First-principles data

Task: estimate the PBEsol result for Al2SiO5 in Pnnm.
Answer: unit-cell volume (Z = 4) 344.8 Å³

Task: estimate the r²SCAN-L result for orthorhombic Sn2GeSi in Pmm2.
Answer: volume of the conventional unit cell 112.2 Å³ and number of formula units Z 1

Task: estimate the OFR2 result for MoRu3 in Pmm2.
Answer: cell volume 55.54 Å³, number of atoms in the cell 4 and volume per atom 13.89 Å³

Task: estimate the rSCAN result for tetragonal TaAgCo2 in P4/mmm.
Answer: volume of the unit cell 55.01 Å³ and number of formula units Z 1

Task: estimate the r2SCAN result for tetragonal ScAlN2 in P-4m2.
Answer: unit cell volume 49.58 Å³ and number of formula units Z 1

Q: What does r²SCAN+rVV10 give for orthorhombic SbO(AsO4) in Pnma?
A: The cell volume (Z = 4) is 362.6 Å³.

Q: What does SevenNet-0 (machine-learned potential) give for tetragonal Y4CGa2 in I4/mmm (remark: doubtful: it relaxed to a cell whose proportions differ from the given one's by over 8%)?
A: The unit-cell volume (14 atoms) is 351.1 Å³.

Task: estimate the r2SCAN result for orthorhombic In3Al3P3Sb2As in Amm2.
Answer: unit cell volume 1249 Å³, number of atoms in the cell 48 and volume per atom 26.01 Å³